Simulation summary

BaZnCr2O8 in R-3, rhombohedral | r²SCAN | isochoric heat capacity (50 K) 50 J/(mol K) | isochoric heat capacity (100 K) 113 J/(mol K) | isochoric heat capacity (200 K) 182 J/(mol K) | isochoric heat capacity (298 K) 220 J/(mol K) | isochoric heat capacity (600 K) 270 J/(mol K) | isochoric heat capacity (1000 K) 288 J/(mol K)
NaAcS2 in I41/amd, tetragonal | r²SCAN+rVV10 | isochoric heat capacity (50 K) 34.4 J/(mol K) | isochoric heat capacity (100 K) 68.0 J/(mol K) | isochoric heat capacity (200 K) 89.2 J/(mol K) | isochoric heat capacity (298 K) 94.8 J/(mol K) | isochoric heat capacity (600 K) 98.4 J/(mol K) | isochoric heat capacity (1000 K) 99.2 J/(mol K)
Mg6CoMnO8 in P4/mmm, tetragonal | r²SCAN+U | isochoric heat capacity (50 K) 13 J/(mol K) | isochoric heat capacity (100 K) 85 J/(mol K) | isochoric heat capacity (200 K) 234 J/(mol K) | isochoric heat capacity (298 K) 307 J/(mol K) | isochoric heat capacity (600 K) 373 J/(mol K) | isochoric heat capacity (1000 K) 389 J/(mol K)
Zn2Sn2As3P in C2, monoclinic | r²SCAN+rVV10 | isochoric heat capacity (50 K) 61.6 J/(mol K) | isochoric heat capacity (100 K) 121.6 J/(mol K) | isochoric heat capacity (200 K) 171.2 J/(mol K) | isochoric heat capacity (298 K) 185.6 J/(mol K) | isochoric heat capacity (600 K) 196.0 J/(mol K) | isochoric heat capacity (1000 K) 198.4 J/(mol K)